First-principles data

PET-MAD-S 1.6 (machine-learned potential) predicts that ZnNa2SiS4 [#7] has a bulk modulus of 30 GPa.